First-principles data

r2SCAN meta-GGA run on orthorhombic ordered NaAlTe0.5S1.5 in Fmm2 finished: density = 2.90 g/cm³, energy above competing phases = 69 meV/atom, cohesive energy = 3.76 eV/atom
HSE06 hybrid DFT run on famatinite-type Cu3SbSe4, Na dopant on a Cu site (site 2 of 2), 1 in every 12 substituted finished: density of states within about 0.4 eV of the Fermi level = 0.048 states/eV per atom
r2SCAN+rVV10 run on ICl3 in P-1 finished: energy above hull = 0.0 meV/atom, cohesive energy = 1.70 eV/atom, density = 3.28 g/cm³, formation energy with spin-orbit coupling = -0.358 eV/atom [experimental value: density = 3.2 g/cm³ (triclinic, 298 K), formation enthalpy = -89.5 kJ/mol (298 K)]
r2SCAN+U run on cubic Fr2NaPuCl6 in Fm-3m finished: energy above hull = 0.0 meV/atom, density = 4.67 g/cm³
r2SCAN+rVV10 run on triclinic BiTe2Br4 in P-1 finished: elastic constant (C24) = -3.3 GPa, elastic constant (C25) = -0.3 GPa, elastic constant (C26) = -0.8 GPa, elastic constant (C34) = 1.2 GPa, elastic constant (C35) = -0.4 GPa, elastic constant (C36) = 0.9 GPa
r2SCAN meta-GGA run on non-crystalline Fe0.76B0.16Zr0.08 (remark: a learned potential made the glass; this method failed its lab check) finished: vibrational thermal conductivity at 300 K = 0.80 W/(m K)
r2SCAN+U+rVV10 and HSE06 run on hexagonal rubidium cobalt trichloride in P63/mmc finished: strongest infrared line = 162 cm-1, strongest infrared line's intensity = 246 km/mol, total infrared intensity = 578 km/mol, highest polar longitudinal frequency = 286 cm-1
r2SCAN meta-GGA run on rhombohedral Sc4Co2Rh in R-3m finished: elastic constant (C11) = 145 GPa, elastic constant (C12) = 51.2 GPa, elastic constant (C13) = 62.7 GPa, elastic constant (C33) = 124 GPa, elastic constant (C44) = 64.2 GPa, elastic constant (C14) = 24.8 GPa
r2SCAN with HSE06 band edges run on cubic SnTe3O8 in Ia-3, Er dopant on a Te site (remark: further charges may be stable) finished: unpaired electrons outside 4f shells (charge +3) = 0.00, unpaired electrons outside 4f shells (charge 0) = 1, unpaired electrons outside 4f shells (charge -1) = 0.00
r2SCAN meta-GGA run on trigonal ordered Hf0.5Zr1.5C in P-3m1 finished: elastic constant (C11) = 290 GPa, elastic constant (C12) = 51.5 GPa, elastic constant (C13) = 52.4 GPa, elastic constant (C33) = 231 GPa, elastic constant (C44) = 19.0 GPa, elastic constant (C14) = 16.2 GPa
PET-OMat-S (machine-learned potential) run on monoclinic ordered Ba1.5Sr0.5PbS4 in C2 finished: lowest optical phonon at the zone centre (negative if imaginary) = 43.19 cm⁻¹
r2SCAN+rVV10 shifted to the HSE06 gap run on Na2MnPa2Se6 in C2/m finished: refractive index at long wavelengths = 2.38, electronic permittivity = 5.66, refractive index at 589 nm = 2.44, birefringence at long wavelengths = 0.239, onset of direct absorption at 1 per μm = 1.95 eV
r2SCAN+rVV10 run on monoclinic Ba2Bi2O2Te3 in C2/m, at 300 kelvin finished: lattice thermal conductivity within one 100 nm grain (a) = 0.69 W/(m K), lattice thermal conductivity within one 100 nm grain (b) = 2.1 W/(m K), lattice thermal conductivity within one 100 nm grain (c) = 0.85 W/(m K)
r2SCAN meta-GGA run on tetragonal Y2Pd4ZnGa3 in P-4m2 finished: permittivity at 633 nm (ε1) = -10, permittivity at 633 nm (ε2) = 10
r2SCAN meta-GGA run on tetragonal SrLaAuZn in P4mm finished: states at Fermi level with spin-orbit coupling = 0.58 per eV per atom
HSE06 hybrid DFT run on wurtzite zinc monoselenide, N dopant on a Se site finished: transition level above valence band (0/-1) = 0.11 eV, transition level below conduction band (0/-1) = 2.35 eV [experimental value: ZnSe (F-43m): defect level above the valence band = 0.111 eV (for N, acceptor, activation energy); ZnSe (phase not stated): defect level above the valence band = 110 meV (for N, 10 K, acceptor, approximate, low temperature, electronic Raman)]